{"formula": "CuFeTeO6", "sg": "P4_2nm", "xc": "r2SCAN+U", "atomic volume [Å³/atom]": 10.5}
{"formula": "Rb2ZrSeS2", "sg": "Cmcm", "xc": "r2SCAN+rVV10", "electron effective mass for density of states calculations [mₑ]": 1.4, "Nc at room temperature [cm⁻³]": 4.3e+19, "spacing of the two lowest CBs [eV]": 0.98, "hole effective mass mh* [mₑ]": 0.92, "density of states effective mass of holes [mₑ]": 1.5, "effective DOS Nv (T = 300 K) [cm⁻³]": 4.4e+19}
{"formula": "CdS0.4375Se0.3125Te0.25/Cd0.625Mg0.375Se0.9375Te0.0625 heterostructure on a (001) ZnTe substrate", "xc": "HSE06 + spin-orbit coupling", "conduction band step from the first layer to the second layer [eV]": 0.288, "valence band step from the second layer to the first layer [eV]": 0.331, "calculated bandgap of the first layer [eV]": 1.351, "calculated bandgap of the second layer [eV]": 1.970}
{"formula": "CdInPS", "sg": "R3m", "xc": "LDA", "atomic volume [Å³/atom]": 24.3}
{"formula": "Bi4SiTe7 (0001)", "sg": "P-3m1", "xc": "r2SCAN+rVV10", "surface electron affinity (semilocal DFT) [eV]": 4.28, "surface semi-local DFT ionization potential (IP) [eV]": 5.05}
{"formula": "Cu3Au-type Mn3Ge", "xc": "r²SCAN", "formation enthalpy [eV/atom]": -0.13}
{"formula": "Y2NiAl4Ge2", "sg": "I4/mmm", "xc": "r²SCAN", "electric field gradient (EFG) Vzz at yttrium nuclei [×10²¹ V/m²]": 2.16, "Y quadrupolar asymmetry parameter ηQ": 0.00, "electric field gradient (EFG) Vzz at nickel nuclei [×10²¹ V/m²]": 2.09, "Ni quadrupolar asymmetry parameter ηQ": 0.00, "magnitude of the Ni quadrupole coupling constant [MHz]": 8.18, "max. NQR freq. (Ni) [MHz]": 4.09}
{"formula": "Zn6Sc5N9", "sg": "R-3m", "case": "neutral nitrogen monovacancy (VN)", "xc": "LDA", "total magnetic moment change ΔM upon vacancy formation [μ_B]": 0.00}
{"formula": "Pb2Bi2Se5", "sg": "P-3m1", "xc": "r2SCAN+rVV10", "hole effective mass in the ab plane [mₑ]": 0.29, "effective mass of holes in the c direction [mₑ]": 0.69}
{"formula": "Sc2MgO", "sg": "R3m", "xc": "r²SCAN", "magnitude of the O quadrupole coupling constant [MHz]": 0.680, "max. NQR freq. (O) [MHz]": 0.204}
{"formula": "Sr6Cr2RuO12", "sg": "P-1", "xc": "r2SCAN+U", "K0 [GPa]": 136}
{"formula": "K2ZnSb(SH)S3", "sg": "P-1", "case": "n-type conduction", "xc": "HSE06 + spin-orbit coupling", "Seebeck coefficient (1e+18 cm⁻³ doping, 900 K) [uV/K]": -726, "Seebeck coefficient (1e+19 cm⁻³ doping, 900 K) [uV/K]": -527, "Seebeck coefficient (1e+20 cm⁻³ doping, 900 K) [uV/K]": -331, "Seebeck coefficient (1e+21 cm⁻³ doping, 900 K) [uV/K]": -145}